Q: What does HSE06 + spin-orbit coupling give for conduction electrons in hexagonal lead telluride (PbTe) [No. 194]?
A: The 900 K Seebeck coefficient when doped to 1e+18 carriers per cubic centimeter is 1 uV/K and the 900 K Seebeck coefficient when doped to 1e+20 carriers per cubic centimeter is -57 uV/K.

Task: estimate the r²SCAN result for cubic ordered Mg0.75Zn0.25O (100) [No. 221].
Answer: surface energy γ 1.02 J/m^2

Task: estimate the r²SCAN result for tetragonal UCo2Si2 [No. 139] (remark: metallic, and in good metals electrons carry most of the heat).
Answer: ratio of bulk to shear moduli (K/G) 1.60, longitudinal wave speed cL 5.52 km s⁻¹, speed of sound (transverse waves) 3.22 km s⁻¹, average sound velocity 3.58 km s⁻¹, TD 434 K and κ_min 1.1 W/m-K

Task: estimate the r²SCAN result for the 119Sn nuclear gamma resonance (NGR) spectrum of orthorhombic YHf2Sn [No. 63].
Answer: δIS (Sn, rel. to CaSnO3 or SnO2) 1.70 mm/s, quadrupole splitting (QS) at the Sn site -0.07 mm/s, Vzz at the Sn nucleus 0.83 ×10²¹ V/m² and η of the EFG at Sn 0.75

Task: estimate the r²SCAN result for rhombohedral ScInSe2 [No. 160].
Answer: near-Fermi-level density of states (DOS, window half-width ≈ 0.4 eV) 0.113 states/eV per atom

Task: estimate the r2SCAN with HSE06 band edges result for the v(S) defect in rhombohedral ordered ZnSe0.8S0.2 [No. 160] (remark: further charges may be stable).
Answer: (0/2+) thermodynamic transition level above the valence band edge 1.28 eV, (0/2+) thermodynamic transition level below the conduction band edge 1.17 eV, (2-/0) thermodynamic transition level above the valence band edge 2.28 eV and (2-/0) thermodynamic transition level below the conduction band edge 0.17 eV

Task: estimate the r²SCAN result for monoclinic SrWN3 [No. 12].
Answer: C44 73.3 GPa, C55 53.4 GPa, C66 58.8 GPa, C15 -0.8 GPa, C25 17.5 GPa and C35 1.9 GPa

Q: What does r²SCAN give for Mo12NiSi3 [Pmmm]?
A: The absorptive part of the interband relative permittivity at 3 eV is 24 and the absorptive part of the interband relative permittivity at 5 eV is 14.